Simulation summary

| compound | space group | functional | magnetic moment [μB/formula unit] |
|---|---|---|---|
| tetragonal InBaSe | P4/nmm | r2SCAN+rVV10 | 0.00 |